Q: What does r2SCAN+rVV10 give for TaTe4 (P4/mcc)?
A: The Ta-5d N(EF) per eV per Ta atom is 0.43, the Te-5s N(EF) per eV per Te atom is 0.012 and the Te-5p N(EF) per eV per Te atom is 0.21.

Task: estimate the r2SCAN result for LaAu3Bi (Cmcm).
Answer: La-5d N(EF) per eV per La atom 0.70, La-4f N(EF) per eV per La atom 0.11, Au-5d N(EF) per eV per Au atom 0.074, Bi-6s N(EF) per eV per Bi atom 0.025 and Bi-6p N(EF) per eV per Bi atom 0.73

Task: estimate the r2SCAN result for SrLa2Zn9 (R-3m).
Answer: Sr-4d N(EF) per eV per Sr atom 0.73, La-5d N(EF) per eV per La atom 1.18, La-4f N(EF) per eV per La atom 0.14 and Zn-3d N(EF) per eV per Zn atom 0.011

Task: estimate the r2SCAN result for ScHf3N (Pmn21).
Answer: Sc-3d N(EF) per eV per Sc atom 0.71, Hf-5d N(EF) per eV per Hf atom 0.72 and N-2p N(EF) per eV per N atom 0.065

Task: estimate the r2SCAN result for Hf4Fe3Ru (P4/mmm).
Answer: Hf-5d N(EF) per eV per Hf atom 0.16, Fe-3d N(EF) per eV per Fe atom 0.23 and Ru-4d N(EF) per eV per Ru atom 0.069

Q: What does r2SCAN give for Y3Ir (Pnma)?
A: The Y-4d N(EF) per eV per Y atom is 1.03 and the Ir-5d N(EF) per eV per Ir atom is 0.25.

Q: What does r2SCAN give for Ba2InSi (Amm2)?
A: The Ba-5d N(EF) per eV per Ba atom is 0.47, the In-5s N(EF) per eV per In atom is 0.015, the In-5p N(EF) per eV per In atom is 0.65 and the Si-3p N(EF) per eV per Si atom is 0.18.

Task: estimate the r2SCAN result for gamma-Cu3Sn.
Answer: Cu-3d N(EF) per eV per Cu atom 0.068, Sn-5s N(EF) per eV per Sn atom 0.055 and Sn-5p N(EF) per eV per Sn atom 0.36

Task: estimate the r2SCAN result for SrIn6Sn2 (P-3m1).
Answer: Sr-4d N(EF) per eV per Sr atom 0.26, In-5s N(EF) per eV per In atom 0.095, In-5p N(EF) per eV per In atom 0.25, Sn-5s N(EF) per eV per Sn atom 0.066 and Sn-5p N(EF) per eV per Sn atom 0.30

Task: estimate the r2SCAN result for ScAuAl (Pnma).
Answer: Sc-3d N(EF) per eV per Sc atom 0.92, Au-5d N(EF) per eV per Au atom 0.072 and Al-3p N(EF) per eV per Al atom 0.34

Q: What does r2SCAN give for Ba4GdTc3O12 (C2/m)?
A: The Ba-5d N(EF) per eV per Ba atom is 0.031, the Gd-5d N(EF) per eV per Gd atom is 0.025, the Gd-4f N(EF) per eV per Gd atom is 0.028, the Tc-4d N(EF) per eV per Tc atom is 0.78 and the O-2p N(EF) per eV per O atom is 0.12.

Q: What does r2SCAN give for CrNiIr2 (I4/mmm)?
A: The Cr-3d N(EF) per eV per Cr atom is 0.88, the Ni-3d N(EF) per eV per Ni atom is 0.90 and the Ir-5d N(EF) per eV per Ir atom is 0.78.